formula; symmetry; theory; result
orthorhombic MnV2O5; Cmcm; HSE06; theoretical electronic band gap 1.70 eV
monoclinic C3H11IN2; P21/c; r2SCAN+rVV10; "me*[010] 1.4 m_0; electron effective mass at 2° from the a axis 1.5 m_0; conduction-band effective mass at 2° from the normal to the (001) plane 19 m_0"